Calculated properties

Within time-dependent r2SCAN, Mn₇C₃ (space group Pnma, #62) is found to have a TDDFT principal electron energy-loss peak position of 25.3 eV.